First-principles data

monoclinic Ti3SbN [C2/m] | r²SCAN | Ti 3d contribution to N(EF) in states per eV per Ti atom: 0.82 | Sb 5s contribution to N(EF) in states per eV per Sb atom: 0.018 | Sb 5p contribution to N(EF) in states per eV per Sb atom: 0.11 | N 2p contribution to N(EF) in states per eV per N atom: 0.050
orthorhombic Sc-Au-Ga compound Sc2Au8Ga [Immm] | r²SCAN | mean atoms-in-molecules (AIM) charge on Sc: 1.73 e | mean atoms-in-molecules (AIM) charge on Au: -0.53 e | mean atoms-in-molecules (AIM) charge on Ga: 0.80 e
tetragonal Sr2RhPd3Sb4 (strontium rhodium palladium antimonide) [P-4m2] | r²SCAN | resistivity–mean free path product along the worst axis: 99.0 ×10⁻¹⁶ Ω m²
tetragonal MgP2 (magnesium phosphide) [P43212], O on the P site, Wyckoff site 8b, x = 0.2, y = 0.72, z = 0.44, growth conditions minimizing the defect formation energy | r2SCAN with HSE06 band edges | formation energy with the Fermi level at midgap: 3.07 eV
CaLa2C [P-3m1] | r²SCAN | volume per atom: 31.8 Å3/atom
Nb8Pt, (110) film, about 14 Å thick, with Ta for the outermost Nb | HSE06 | DOS near EF (about ±0.2 eV): 0.692 states/eV per atom
triclinic C20H14O2 [P-1], vacancy on the C sublattice, Wyckoff 2i, at 0.25 0.27 0.47 in direct coordinates | r2SCAN+rVV10 with HSE06 band edges | (+1/0) thermodynamic transition level above the valence band edge: 0.26 eV | (+1/0) thermodynamic transition level below the conduction band edge: 3.32 eV
monoclinic KTl2ReBr8 (potassium thallium rhenium bromide) [P2/m] | r2SCAN+rVV10 | site-projected magnetic moment of Tl: -0.05 μB | site-projected magnetic moment of Re: 1.60 μB
double perovskite La2ZnIrO6, 5 GPa | PBEsol | calculated bandgap energy: 0.00 eV
HgIrF6 [R-3] | LDA (remark: doubtful: it includes the strain energy of another functional's geometry) | heat of formation: -1.73 eV atom⁻¹
amorphous Hf47Ta37W16 oxide | r2SCAN with HSE06's shift (remark: a learned potential made the glass) | calculated optical band gap (Tauc): 4.254 eV | refractive index (633 nm): 2.047
ScTiZn2 [P4/mmm] | r²SCAN | principal EFG component Vzz at the Sc site: 0.52 ×10²¹ V/m² | EFG asymmetry (Sc): 0.00 | magnitude of CQ(Sc): 2.76 MHz | maximum scandium nuclear quadrupole resonance (NQR) frequency: 0.592 MHz | principal EFG component Vzz at the Ti site: 1.70 ×10²¹ V/m² | EFG asymmetry (Ti): 0.00
tetragonal Nb9O21(PO4) [I-4], (100) surface plane, outermost layer half a layer of O, subsurface NbO2 | r²SCAN | E_surf: 0.98 J/m^2
β-FeP4 [C2/c] | r²SCAN | mean vibrational wavenumber of the Fe sublattice: 297 cm^-1 | mean vibrational wavenumber of the P sublattice: 351 cm^-1
tetragonal Tl2SeCl2F4 [I4/mmm] | r²SCAN | dNN(Se–F): 1.93 Å | dNN(Se–Cl): 2.45 Å | dNN(Tl–F): 3.19 Å
rhombohedral KTc(SO4)2 [R-3] | r²SCAN | volume per atom: 13.3 Å3/atom
rhombohedral KSmSe2 (potassium samarium selenide) [R-3m] | r2SCAN+rVV10 | dNN(Sm–Se): 2.93 Å | dNN(K–Se): 3.28 Å
tetragonal zirconium orthosilicate [I41/amd], complex formed by P on the Si site and P on the Si site | HSE06 (remark: some electrons of P_Si–P_Si(-4) may be the host's own; P_Si–P_Si(-4) may not be converged) | metastable (-3/-4) thermodynamic transition level above the valence band edge: 6.05 eV | metastable (-3/-4) thermodynamic transition level below the conduction band edge: 0.40 eV
cubic LaS(100)/cubic RuAl(100) junction | r2SCAN+rVV10 | separation work: 3.13 J/m^2 | shortest distance across the interface: 2.59 Å | ΔΦ (LaS relative to RuAl): -2.49 eV
orthorhombic Cu2NpIrO8 (copper neptunium iridium oxide) [Cmmm] | HSE06 | calculated smallest direct band-gap energy Eg,dir: 0.34 eV
tetragonal SrEuI2F2 [P4mm] | r2SCAN+rVV10 | site-projected magnetic moment of Eu: 6.77 μB
tetragonal Ba2TeSe2 [I4/mmm], H interstitial defect, under the most favorable growth conditions for the defect | r2SCAN+rVV10 with HSE06 band edges | formation energy with the Fermi level at midgap: 1.76 eV
monoclinic chromium(III) iodide [C2/m], temp. 300 K | r2SCAN+U+rVV10 | a-axis κph within one 100 nm crystallite: 2.4 W/m-K | lattice thermal conductivity along the b axis within a single 100 nm grain: 2.3 W/m-K | κL ∥ c (within one 100 nm grain): 0.65 W/m-K
C15H12N2O2S [P21] | r2SCAN+rVV10 | hull distance: 210 meV per atom | cohesive energy per atom: 5.18 eV atom⁻¹ | D_calc: 1.49 g/cm^3
cubic zinc aluminum telluride [Fd-3m] | r2SCAN+rVV10 | hull distance: 72 meV per atom | cohesive energy per atom: 3.22 eV atom⁻¹ | D_calc: 5.50 g/cm^3 | formation energy per atom including spin-orbit coupling: -0.472 eV atom⁻¹; vs observed: ZnAl2Te4 (phase not stated): density = 4.95 g/cm³
hexagonal Pd6In2P (palladium indium phosphide) [P-62m] | r²SCAN | ωp: 4.59 eV | Fermi-surface rms average of vF: 6.23 ×10⁵ m/s | resistivity–mean free path product (ρλ): 15.3 ×10⁻¹⁶ Ω m² | minimum plasma frequency: 4.18 eV | Drude plasma energy (maximum over directions): 5.32 eV | product of bulk resistivity and mean free path (ρ0λ) along the optimal axis: 11.5 ×10⁻¹⁶ Ω m²
orthorhombic Pd6CuSe2 (palladium copper selenide) [Fmmm] | r²SCAN | L*: 80 | CIELAB a* (+ red, − green): -2 | CIE b*: 5 | CIELAB chroma: 5
SrMg8Pd4 [I4/mmm] | r²SCAN | L*: 90 | CIELAB a* (+ red, − green): -2 | CIE b*: 12 | CIELAB chroma: 12
trigonal SrCa2P2 (strontium calcium phosphide) [P-3m1], P self-interstitial | r2SCAN+rVV10 with HSE06 band edges (remark: further charges may be stable) | ZPL (e⁻ capture at q = +1): 1.17 eV | Franck–Condon shift for electron capture at charge +1: 0.84 eV | mean phonon energy of the q → q − 1 electron-capture transition with q = +1: 17 meV | S (Huang–Rhys, lower bound) for e⁻ capture at q = +1: 49.6 | classical energy barrier to non-radiative electron capture by the defect in charge state +1: 0.03 eV
orthorhombic V12MoSi3 (vanadium molybdenum silicide) [Pmmm] | r²SCAN | resistivity–mean free path product along the worst axis: 20.7 ×10⁻¹⁶ Ω m²
monoclinic Rb3SmCl6 (rubidium samarium chloride) [P21/c] | r2SCAN+rVV10 | me*[010]: 7.2 m0 | effective electron mass at 12° to the ab-plane normal: 10 m0 | effective electron mass at 12° to the a direction: 20 m0
orthorhombic potassium tetrabromoindate [Pnna] | r2SCAN+rVV10 | Br 4p-band center vs. VBM (occupied states): -1.04 eV